Task: estimate the r2SCAN result for Sc6AuS4 (space group Cmcm, #63).
Answer: states at the Fermi level per eV per atom of its element (Au 5d) 0.10, states at the Fermi level per eV per atom of its element (Sc 3d) 0.85 and states at the Fermi level per eV per atom of its element (S 3p) 0.065

Q: What does r2SCAN give for CrN (space group I4/m, #87)?
A: The nearest neighbours (Cr–N) is 1.87 Å.

Task: estimate the r2SCAN result for Na2LiAlP2 (space group Cmce).
Answer: field gradient Vzz (Li) -0.014 ×10²¹ V/m², field gradient's asymmetry (Li) 0.69, quadrupole coupling size (Li) 0.013 MHz, highest NQR line (Li) 0.007 MHz, field gradient Vzz (Al) 0.19 ×10²¹ V/m² and field gradient's asymmetry (Al) 0.36

Task: estimate the r2SCAN result for a neutral Cu vacancy in Ba2NdCu3O6 (space group P4/mmm) (site 2h at 0.5 0.5 0.14, Cu-rich).
Answer: defect formation energy 1.47 eV